Calculated properties

## BAl3N2As2 (P3m1, no. 156)
GGA-PBEsol results
remark: without LO-TO splitting
ω_max(Γ): 753 cm⁻¹

## Ba4SnS5 (I4, no. 79), Ba diffusion via vacancies, ion charge: 2, path: the easiest
r2SCAN+rVV10 on a learned potential's paths results
diffusion energy barrier: 1.28 eV

## ScCoRhSn (F-43m, no. 216)
r²SCAN results
reflectivity (450 nm): 42 %
reflectivity (550 nm): 49 %
reflectivity (633 nm): 43 %
reflectivity (650 nm): 44 %

## LaCuH4 (P21/m, no. 11)
r²SCAN results
ε′(633 nm): 3.8
imaginary part of the dielectric function at 633 nm: 12